Simulation summary

Crystal	Symmetry	Case	Method	Remark	Result	experiment
Sc$_5$TeSe$_4$	Immm	-	r2SCAN	-	Se 4p PDOS per atom integrated over occupied states 4.8; DOS-weighted average of E − E$_F$ over occupied Se 4p states -5.29 eV	-
Ni$_2$MnTa	P4/mmm	-	PBEsol	-	net spin moment 0.44 μB/atom	-
AlNbCN	P3m1	Hf substituting for Nb (next to 1 C and 4 N), 1 in 12	LDA	-	DOS near E$_F$ (about ±0.4 eV) 0.177 states/eV per atom	-
stephanite (Ag$_5$SbS$_4$)	-	electrons in the conduction band	HSE06 + spin-orbit coupling	-	maximum PF/τ at 900 K 23 ×10¹⁰ W/(m K² s)	-
TlDy$_2$CuS$_4$	Cmcm	-	r2SCAN	4f levels left out	convex hull distance ΔE$_{hull}$ 0.0 meV per atom; density 6.54 g/cm^3; formation energy E$_f$ calculated with spin–orbit coupling (SOC) -1.672 eV atom⁻¹	-
Y$_2$MnN$_3$	Immm	-	r2SCAN + spin-orbit coupling	-	anisotropy constant K 0.87 MJ/m³; magnetocrystalline anisotropy energy 0.42 meV per magnetic atom	-
Rh$_2$AgF$_{11}$	I4/mcm	-	r2SCAN	-	resistivity–mean free path product along the worst axis 130 ×10⁻¹⁶ Ω m²; degree of spin polarization of the current -100 %	-
PbTi$_2$LiO$_6$	C2/c	-	MACE-MPA-0 (machine-learned potential)	without LO-TO splitting	maximum zone-center phonon frequency (no LO-TO splitting) 764 cm^-1	-
NbLaO$_4$	I4$_1$/a	-	HSE06	-	formation energy from the elements -3.34 eV atom⁻¹	-
GaAsP (50% P)/Al$_{0.375}$Ga$_{0.625}$As$_{0.5}$P$_{0.5}$ heterojunction, (110) orientation, at the in-plane lattice constant of GaAs$_{0.5}$P$_{0.5}$	-	-	HSE06 + spin-orbit coupling	-	conduction band offset of Al$_{0.375}$Ga$_{0.625}$As$_{0.5}$P$_{0.5}$ with respect to GaAs$_{0.5}$P$_{0.5}$ -0.201 eV; valence band offset of GaAs$_{0.5}$P$_{0.5}$ with respect to Al$_{0.375}$Ga$_{0.625}$As$_{0.5}$P$_{0.5}$ 0.211 eV; computed bandgap of GaAs$_{0.5}$P$_{0.5}$ 2.013 eV; computed bandgap of Al$_{0.375}$Ga$_{0.625}$As$_{0.5}$P$_{0.5}$ 2.023 eV	-
SrCaMgAsP	Cmc21	-	r2SCAN+rVV10	-	C$_{11}$ 114 GPa; C$_{12}$ 35.4 GPa; C$_{13}$ 29.0 GPa; C$_{22}$ 89.8 GPa; C$_{23}$ 33.4 GPa; C$_{33}$ 54.9 GPa	-
MgF$_2$(100) grown on InPS$_4$(100), coincidence cell 2	-	-	r2SCAN+rVV10 with HSE06 band edges	-	valence band offset of MgF$_2$ with respect to InPS$_4$ -4.06 eV; conduction band offset of MgF$_2$ with respect to InPS$_4$ 2.10 eV	-
CoRb$_2$F$_4$(001)	I4/mmm	terminated by RbF over CoF$_2$, from the bulk band edges	r2SCAN+U	-	surface electron affinity 0.43 eV	-
Ir$_2$NiYSi$_2$	Imma	Mössbauer hyperfine parameters of 193Ir	r2SCAN	-	Ir isomer shift δ (vs. Ir metal) -0.19 mm/s	-
InCa$_2$Ge$_2$	P4/mbm	-	r2SCAN	-	In quadrupolar coupling constant C$_Q$ (absolute value) 108 MHz; highest NQR transition frequency for In 18.1 MHz; EFG V$_{zz}$ (Ge) -14.6 ×10²¹ V/m²; η of the EFG at Ge 0.18; Ge quadrupolar coupling constant C$_Q$ (absolute value) 69.0 MHz; highest NQR transition frequency for Ge 11.5 MHz	-
Bi$_2$CdO	Pmna	wavelength: 1550, thickness: 10	r2SCAN	-	minimum principal-axis plasma energy ħω_p,min 0.92 eV; intermediate principal plasma energy normalized to the largest 0.62; reflectance R at λ = 1550 nm 68 %; negative of the ratio of the real to the imaginary part of the permittivity at 1550 nm 0.00; CIELAB lightness 90; a* (+ red, − green) 0.00	-
Cd2TeO	P-4m2	-	PBEsol	-	mean atomic volume 23.4 Å^3/atom	-
Cs$_2$LiCmCl$_6$	Fm$\bar{3}$m	-	r2SCAN+rVV10	-	effective DOS N$_v$ (T = 300 K) 6.1e+20 cm⁻³; VB1–VB2 splitting in the spin channel of the VBM 0.00 eV; absolute VBM↑–VBM↓ separation 0.45 eV	-
FeSb$_2$O$_6$	P4$_2$/mnm	-	r2SCAN+U	-	largest sphere-integrated spin magnetic moment 3.47 μB; relative energy of the lowest-lying non-altermagnetic spin structure (lowest altermagnet taken as zero) -6.1 meV per magnetic atom	-
AlRbAs$_2$O$_7$	P$\bar{1}$	-	HSE06	-	electronic contribution to the dielectric constant 2.72; refraction index 1.65; birefringence 0.043; reflectivity below the band gap 0.060; α$_e$ 13.3 Å³ per formula unit	-
AlN	R3m	-	HSE06	-	computed band gap E$_g$ 5.10 eV	AlN (P63mc): band gap = 6.28 eV
RbNb$_3$O$_{12}$Te$_2$	Pbcm	-	r2SCAN	-	average Bader volume of Rb 24.4 Å3; average Bader volume of Nb 9.2 Å3; average Bader volume of Te 18.3 Å3; average Bader volume of O 14.7 Å3	-
SnClF	Pnma	-	r2SCAN+rVV10	-	bandgap pressure coefficient α$_P$ -119 meV/GPa; computed bandgap volume deformation potential α$_V$ 2.26 eV; computed volume deformation potential of the minimum direct band gap 3.11 eV; bulk modulus (K) 19.0 GPa	-
Au$_3$Rb$_6$BrCl$_2$	C2/m	-	r2SCAN+rVV10	-	computed E$_g$^dir 3.28 eV; bandgap calculated with spin–orbit coupling (SOC) 2.99 eV	-